Computed values

DFT (r2SCAN) gives TaNb4C5 (tantalum niobium carbide) [Immm, No. 71] a nearest-neighbour Ta–C distance of 2.22 Å and a nearest-neighbour Nb–C distance of 2.24 Å.
r2SCAN+rVV10 predicts that Rb2AuTaSe4 (rubidium gold tantalum selenide) [Fddd, No. 70] has a nearest-neighbour Ta–Se distance of 2.42 Å, a nearest-neighbour Au–Se distance of 2.61 Å and a nearest-neighbour Rb–Se distance of 3.47 Å.